Calculated properties

According to r²SCAN, Zn5Se4S (R3m) has a sum of the elastic compliance constants s11 and s12 at 0 K of 7.28 1/TPa, a compliance coefficient S13 (0 K) of -2.24 1/TPa and a compliance coefficient S33 (0 K) of 9.45 1/TPa.
At the r²SCAN level, dolomite-type SrSn(BO3)2 (R-3) shows a sum of the elastic compliance constants s11 and s12 at 0 K of 4.21 1/TPa, a compliance coefficient S13 (0 K) of -2.67 1/TPa and a compliance coefficient S33 (0 K) of 11.6 1/TPa.
At the r²SCAN level, Hf5Ge3 (#193) shows a sum of the elastic compliance constants s11 and s12 at 0 K of 2.84 1/TPa, a compliance coefficient S13 (0 K) of -0.60 1/TPa and a compliance coefficient S33 (0 K) of 3.91 1/TPa.
According to r²SCAN, paramelaconite (Cu4O3) has a sum of the elastic compliance constants s11 and s12 at 0 K of 7.28 1/TPa, a compliance coefficient S13 (0 K) of -3.46 1/TPa and a compliance coefficient S33 (0 K) of 7.06 1/TPa.